Computed values

[HSE06] sinoite (Si2N2O), v_{O}–v_{O} pair: complex binding energy (energy cost of separating the pair) for (v_{O}-v_{O})^{2+} formed from v_{O}^{0} + v_{O}^{2+} = 0.05 eV, complex binding energy (energy cost of separating the pair) for (v_{O}-v_{O})^{0} formed from v_{O}^{0} + v_{O}^{0} = 0.13 eV, complex binding energy (energy cost of separating the pair) for (v_{O}-v_{O})^{-} formed from v_{O}^{-} + v_{O}^{0} = 0.67 eV, complex binding energy (energy cost of separating the pair) for (v_{O}-v_{O})^{2-} formed from v_{O}^{-} + v_{O}^{-} = 0.49 eV
[HSE06] BN (space group F-43m), C on B's site next to S on N's site (remark: C_B–S_N can rearrange into a lower defect): complex binding energy (energy cost of separating the pair) for (C_{B}-S_{N})^{2+} formed from C_{B}^{+} + S_{N}^{+} = -0.57 eV, complex binding energy (energy cost of separating the pair) for (C_{B}-S_{N})^{+} formed from C_{B}^{0} + S_{N}^{+} = 0.71 eV